Simulation summary

crystal	space group	system	theory	remark	result	experiment
Zr₆Pt₇Al₁₆	Fm-3m	-	r2SCAN meta-GGA	-	superconducting gap Δ 0.20 meV; superconducting gap spread 73 %; λL 89 nm; coherence length ξ 250 nm; electronic heat capacity coefficient renormalised by electron-phonon coupling 37 mJ/(K² mol of formula units); total DOS at the Fermi level (both spins) 0.35 per eV per atom	-
clinopyroxene zinc metasilicate	C2/c	zinc-on-silicon antisite defect	HSE06 hybrid DFT	further charges may be stable	E(0/-) - E_VBM 1.81 eV; E_CBM - E(0/-) 3.73 eV; E(-/2-) - E_VBM 2.22 eV; E_CBM - E(-/2-) 3.32 eV	-
Sr2Sn	Pnma	B on Sn's site, in the growth that favours it most	r2SCAN with HSE06 band edges	-	formation energy in the +1 charge state with the Fermi level at the valence band maximum 2.73 eV; formation energy in the 0 charge state with the Fermi level at the valence band maximum 2.39 eV; formation energy in the -1 charge state with the Fermi level at the valence band maximum 2.89 eV	-
Nb2AlC MAX phase	P63/mmc	-	r2SCAN meta-GGA	-	ρ_calc 6.41 g cm⁻³; energy above the lowest-energy combination of other phases 1 meV/atom; cohesive energy 6.61 eV atom⁻¹; N(EF) 0.39 per eV per atom	density 6.44 g/cm³ (ceramic)
La₂Mg₄PtAu	Amm2	-	r2SCAN meta-GGA	-	partial DOS of La 5d states at EF per eV and La atom 1.04; partial DOS of La 4f states at EF per eV and La atom 0.10; partial DOS of Pt 5d states at EF per eV and Pt atom 0.12; partial DOS of Au 5d states at EF per eV and Au atom 0.040	-
erniggliite (Tl₂SnAs₂S₆)	-	300 K	r2SCAN+rVV10	-	median mean free path (MFP) of heat-conducting phonons 2.5 nm; median group velocity of heat-carrying phonons 1.4 km/s; median τph (heat carriers) 1.7 ps	-
Pd₂InSn	Pmmm	-	PET-MAD-S 1.6 (machine-learned potential)	-	mean atomic volume 18 Å^3/atom	-
ZrTaN	P4/nmm	neutral tantalum vacancy, tantalum-rich environment	r2SCAN meta-GGA	-	defect formation enthalpy ΔHf 2.7 eV	-